DFT results

ζ-Fe2N-type tungsten semicarbide, single phosphorus impurity atom by DFT-r2SCAN => enthalpy of solution of P 2.12 eV, P solution enthalpy at saturation 2.97 eV, change in supercell volume due to one P atom 10.5 Å3